Simulation summary

| Formula | Symmetry | System | Method | Result |
|---|---|---|---|---|
| TiMoNbIr | F4̄3m | same cell size and shape as TiTaNbIr | r2SCAN | mean distance to the nearest neighbour 2.758 Å; mean distance from the Mo site to its 8 nearest neighbours 2.758 Å |
| SrMgPd4Sn2 | R-3m | (11-20) surface, 9.0 Å film | r2SCAN | mean distance to the nearest neighbour 2.697 Å; distance between the film's outermost nuclei 7.002 Å; shortest distance between two atoms 2.573 Å |
| Ruddlesden-Popper Ba2ZrO4 | I4/mmm | +4.5% shear strain between [001] and [100] | HSE06 | mean distance to the nearest neighbour 2.250 Å; longest distance from Ba to its first shell of neighbours 3.003 Å |
| (010) Ca₂Pt₂Cd surface | Immm | 5.8-Å-thick slab | r2SCAN | mean distance to the nearest neighbour 2.716 Å; distance between the film's outermost nuclei 4.832 Å; shortest distance between two atoms 2.539 Å |
| Sr₂SCl₂ | P3̄m1 | same cell size and shape as Ca₂SCl₂ | HSE06+D3 | mean distance to the nearest neighbour 2.827 Å; mean distance from the Sr site to its 6 nearest neighbours 2.868 Å |
| Mn₂Pt₃Pd₃ | P1 | same cell size and shape as Mn₂Pt₃Ni₃ | PBEsol | mean distance to the nearest neighbour 2.502 Å; mean distance from the Pd site to its 12 nearest neighbours 2.622 Å |
| Ga₇P₂As₄Sb | R3m | same cell size and shape as In₇P₂As₄Sb | r2SCAN | mean distance to the nearest neighbour 2.608 Å; mean distance from the Ga site to its 4 nearest neighbours 2.650 Å |
| KTaO₃ | Pm3̄m | shear strain of +1.2% between the [110] and [001] directions | PBEsol | mean distance to the nearest neighbour 2.155 Å; shortest distance from O to its first shell of neighbours 1.993 Å; longest distance from O to its first shell of neighbours 1.993 Å |
| MgZrN₂ | Pnma | same cell size and shape as MgTiN₂ | r2SCAN | mean distance to the nearest neighbour 2.004 Å; mean distance from the Zr site to its 5 nearest neighbours 2.073 Å |
| Y₂O₂ClBr | P4mm | same cell size and shape as La₂O₂ClBr | PBEsol | mean distance to the nearest neighbour 2.591 Å; mean distance from the Y site to its 4 nearest neighbours 2.279 Å |
| pyrite-type SnO₂ | Pa3̄ | shear strain of +1.12% between the [110] and [001] directions | HSE06 | mean distance to the nearest neighbour 2.075 Å; shortest distance from O to its first shell of neighbours 2.071 Å; longest distance from O to its first shell of neighbours 2.089 Å |
| BiAsTe₂S | P2/m | same cell size and shape as BiSbTe₂S | r2SCAN+D3(BJ) | mean distance to the nearest neighbour 2.794 Å; mean distance from the As site to its 6 nearest neighbours 2.891 Å |
| FePd₃B₄ | Pmm2 | ↑↑↓ spin order | PBEsol | mean distance to the nearest neighbour 2.020 Å |
| MgSn₂HgS₄ | P2/m | same cell size and shape as MgSn₂HgSe₄ | PBEsol | mean distance to the nearest neighbour 2.826 Å; mean distance from the S site to its 6 nearest neighbours 2.890 Å |
| NiAgCu₂ | P2/m | ε_biax = +2% in the (100) plane, all other strains zero | r2SCAN | mean distance to the nearest neighbour 2.621 Å; shortest distance from Ni to its first shell of neighbours 2.621 Å; longest distance from Ni to its first shell of neighbours 2.721 Å |
| (100) BaAu₂GaSi surface | P4/nmm | 4.5-Å-thick slab | r2SCAN | mean distance to the nearest neighbour 2.611 Å; distance between the film's outermost nuclei 3.212 Å; shortest distance between two atoms 2.407 Å |
| Zr₂TaTe₆ | C2/m | shear strain of +4.5% between the [100] and [010] directions | r2SCAN+D3(BJ) | mean distance to the nearest neighbour 2.837 Å; shortest distance from Zr to its first shell of neighbours 2.865 Å; longest distance from Zr to its first shell of neighbours 2.899 Å |
| (100) Nb₂O₃ surface | C2/c | 8.2-Å-thick slab | r2SCAN | mean distance to the nearest neighbour 2.055 Å; distance between the film's outermost nuclei 7.135 Å; shortest distance between two atoms 2.018 Å |
| NiCO5 | P1 | sheet, 1 layer | r2SCAN+rVV10 | mean distance to the nearest neighbour 1.357 Å; height between the outermost atoms 3.690 Å; lattice constant a 3.092 Å; lattice constant b 4.421 Å |
| MgCdRh₈Zn₄Si₂ | I4/mmm | shear strain of +1.5% between the [001] and [100] directions | r2SCAN | mean distance to the nearest neighbour 2.552 Å; shortest distance from Rh to its first shell of neighbours 2.511 Å; longest distance from Rh to its first shell of neighbours 3.003 Å |
| (111) Ni₃Sb surface | Pm3̄m | 4.2-Å-thick slab | r2SCAN | mean distance to the nearest neighbour 2.479 Å; distance between the film's outermost nuclei 2.533 Å; shortest distance between two atoms 2.428 Å |
| LaYSbBi | R3m | uniaxial ε_[112̄0] = +2%, ε⊥ = 0 | r2SCAN | mean distance to the nearest neighbour 3.182 Å; shortest distance from Bi to its first shell of neighbours 3.184 Å; longest distance from Bi to its first shell of neighbours 3.327 Å |
| ZrTaNb₆ | Amm2 | shear strain of +2.4% between the [001] and [010] directions | r2SCAN | mean distance to the nearest neighbour 2.832 Å; shortest distance from Nb to its first shell of neighbours 2.803 Å; longest distance from Nb to its first shell of neighbours 3.573 Å |
| (001) Sr₂OPo surface | P4/nmm | 9.5-Å-thick slab | HSE06 | mean distance to the nearest neighbour 2.640 Å; distance between the film's outermost nuclei 6.155 Å; shortest distance between two atoms 2.304 Å |